| Formula | Space group | System | Theory | Result | observed |
|---|---|---|---|---|---|
| Cd₂Cs₂LaS₆Sc | C2/m, monoclinic | 1 + 1 superlattice | HSE12s | calculated energy gap 3.4 eV | - |
| chalcopyrite cadmium germanium diarsenide | I4̄2d, tetragonal | on the r2SCAN+rVV10 structure | HSE06 | calculated minimum direct band gap 0.52 eV | band gap = 0.55 eV (chalcopyrite) |
| Ti4NiAl11 | P4mm | - | r²SCAN | average QTAIM charge of Ti 0.92 e; average QTAIM charge of Ni -1.38 e; average QTAIM charge of Al -0.21 e | - |
| Cd₂Cs₂SSe₂ | C2/m, monoclinic | +2% biaxial strain in the (100) plane | PBEsol | lowest optical phonon frequency at Γ (imaginary shown as negative) 24.70 1/cm | - |